Q: What does DFT-r2SCAN give for wolframite-type GaTaO4?
A: The unit cell volume (Z = 2) is 127.2 Å³.

Q: What does r²SCAN+rVV10 give for TiOCl2 in Imm2, orthorhombic?
A: The unit cell volume is 154.4 Å³, the number of atoms in the cell is 8 and the volume per atom is 19.30 Å³.

Q: What does optB88-vdW give for Ag2In3Sn in C2/m?
A: The unit cell volume (Z = 2) is 288.0 Å³.

Task: estimate the DFT-r2SCAN result for K2FeO3 in P21/c.
Answer: unit cell volume 365.8 Å³ and number of atoms in the cell 24